Computed values

crystal & space group & functional & remark & result \\
\hline
AlBr$_2$Cl & P1, #1 & HSE06+D3(BJ) & - & conventional cell volume 198.4 Å³; number of atoms in the cell 8; volume per atom 24.80 Å³ \\
ordered Mg$_{0.5}$Cd$_{0.5}$Te & P4/mmm, #123 & rSCAN & - & cell volume 109.7 Å³; number of atoms in the cell 4 \\
WMo2S5Te & P3m1 & GFN1-xTB (tight binding) & doubtful: it relaxed to a cell whose proportions differ from the given one's by over 8% & cell volume V (Z = 1) 156.4 Å³ \\
Ga$_3$LuO$_6$ & Cm, #8 & GGA-PBE & - & cell volume V 248.2 Å³; number of formula units Z 2 \\
F$_3$NO$_3$Pb$_2$ & Cm, #8 & r2SCAN+rVV10 & - & cell volume V (Z = 2) 270.4 Å³; volume per atom 15.02 Å³ \\
AuF$_6$V & R-3, #148 & PBEsol+U & - & unit cell volume (hexagonal axes, Z = 3) 312.5 Å³ \\
B2 PuSb & - & MACE-MPA-0 (machine-learned potential) & - & volume of the unit cell (2 atoms) 53.72 Å³; volume per atom 26.86 Å³ \\
AlOs$_2$Re$_3$V$_3$W & I4/mmm, #139 & r²SCAN & - & conventional cell volume 561.2 Å³; number of formula units Z 4 \\
Te$_2$Zr & Pa-3, #205 & rVV10 & - & unit-cell volume 375.1 Å³; number of formula units Z 4 \\
AgAuBa$_2$ & P2$_1$/m, #11 & r²SCAN & - & volume of the conventional unit cell 278.3 Å³; number of formula units Z 2; volume per atom 34.79 Å³ \\
rock-salt NZr & - & PET-MAD-S 1.6 (machine-learned potential) & - & conventional cell volume (Z = 4) 97.31 Å³ \\
Heusler Fe$_2$MnSi & - & B3LYP & - & unit cell volume 209.3 Å³; number of formula units Z 4; volume per atom 13.08 Å³ \\
IrO2 & P42/mnm & r²SCAN & - & cell volume (6 atoms) 63.67 Å³; volume per atom 10.61 Å³ \\
CuInMgPt & F-43m, #216 & GGA-PBEsol & - & unit-cell volume 256.5 Å³; number of formula units Z 4 \\
Pd$_4$W & I4/m, #87 & r²SCAN & - & unit cell volume 148.0 Å³; number of formula units Z 2; volume per atom 14.80 Å³ \\
BaFGaSi & P4/nmm, #129 & GGA-PBEsol & - & unit cell volume 167.9 Å³; number of atoms in the cell 8; volume per atom 20.99 Å³ \\
AuCl$_2$ & P-1, #2 & rev-vdW-DF2 & - & unit cell volume (Z = 4) 303.1 Å³; volume per atom 25.26 Å³ \\
ordered AgIn$_{0.5}$Ga$_{0.5}$O$_2$ & P-3m1, #164 & HSE06 & - & volume of the unit cell (8 atoms) 107.2 Å³; volume per atom 13.40 Å³ \\
CaB2HfO6 & R-3c & r²SCAN & - & unit cell volume (hexagonal axes) 680.6 Å³; number of formula units Z 6 \\
Ni$_2$PdSc$_6$Zn$_3$ & Cmmm, #65 & r²SCAN & - & conventional cell volume (24 atoms) 418.2 Å³ \\
ClILi$_2$ & I-42d, #122 & LDA & - & conventional cell volume 394.7 Å³; number of formula units Z 4; volume per atom 24.67 Å³ \\
CaGeRhSi$_2$ & I4mm, #107 & r²SCAN & - & unit cell volume 177.8 Å³; number of formula units Z 2 \\
Si$_6$Ta$_2$Ti & C222, #21 & PET-OMat-S (machine-learned potential) & - & cell volume 261.5 Å³; number of atoms in the cell 18 \\
CLiNO & R3m, #160 & GGA-PBEsol & - & volume of the conventional unit cell (hexagonal axes) 128.3 Å³; number of formula units Z 3 \\